First-principles data

Q: What does r2SCAN give for As2LaLi3 (P-3m1)?
A: The average Li Bader charge is 0.86 e, the average La Bader charge is 1.66 e and the average As Bader charge is -2.12 e.

Task: estimate the r2SCAN result for Fe3Co2Ni3 (Immm).
Answer: average Fe Bader charge 0.32 e, average Co Bader charge -0.03 e and average Ni Bader charge -0.30 e

Q: What does r2SCAN give for PtCu8Au2 (Immm)?
A: The average Pt Bader charge is -0.74 e, the average Cu Bader charge is 0.20 e and the average Au Bader charge is -0.45 e.

Q: What does r2SCAN give for CoNbSc (C2/m)?
A: The average Sc Bader charge is 1.45 e, the average Nb Bader charge is 0.23 e and the average Co Bader charge is -1.69 e.

Task: estimate the r²SCAN+rVV10 result for alpha-SnO (P4/nmm).
Answer: average Sn Bader charge 1.33 e and average O Bader charge -1.33 e

Q: What does r2SCAN give for Al2CCuTa3 (Fd-3m)?
A: The average Ta Bader charge is 0.91 e, the average Cu Bader charge is -2.00 e, the average Al Bader charge is 0.67 e and the average C Bader charge is -2.09 e.

Q: What does r2SCAN give for Sr5Al2Si2N8 (Pbcn)?
A: The average Sr Bader charge is 1.47 e, the average Al Bader charge is 2.44 e, the average Si Bader charge is 3.09 e and the average N Bader charge is -2.30 e.

Task: estimate the r²SCAN+rVV10 result for As2CaHgSr (Cmc21).
Answer: average Sr Bader charge 1.44 e, average Ca Bader charge 1.41 e, average Hg Bader charge -0.23 e and average As Bader charge -1.31 e

Q: What does r2SCAN give for CoIrY2 (Fm-3m)?
A: The average Y Bader charge is 1.58 e, the average Co Bader charge is -0.87 e and the average Ir Bader charge is -2.29 e.

Q: What does r2SCAN give for GeN2Sr2 (P42/mbc)?
A: The average Sr Bader charge is 1.46 e, the average Ge Bader charge is 0.63 e and the average N Bader charge is -1.77 e.

Q: What does r2SCAN give for Fe2RhCu (Cmmm)?
A: The average Fe Bader charge is 0.46 e, the average Rh Bader charge is -0.75 e and the average Cu Bader charge is -0.18 e.

Q: What does r2SCAN give for Gd2Ge4Nb3 (Pnma)?
A: The average Gd Bader charge is 1.41 e, the average Nb Bader charge is 0.78 e and the average Ge Bader charge is -1.29 e.

Q: What does r²SCAN+rVV10 give for RhSiSr (P4/nmm)?
A: The average Sr Bader charge is 1.21 e, the average Rh Bader charge is -1.06 e and the average Si Bader charge is -0.15 e.

Task: estimate the r2SCAN result for AuCa2Zn6 (P-3m1).
Answer: average Ca Bader charge 1.37 e, average Au Bader charge -1.35 e and average Zn Bader charge -0.23 e

Q: What does r²SCAN+rVV10 give for La4CN (P2/m)?
A: The average La Bader charge is 0.94 e, the average C Bader charge is -1.97 e and the average N Bader charge is -1.81 e.

Task: estimate the r²SCAN+U result for BaBr6NaNp (P-31c).
Answer: average Na Bader charge 0.88 e, average Ba Bader charge 1.61 e, average Np Bader charge 2.01 e and average Br Bader charge -0.75 e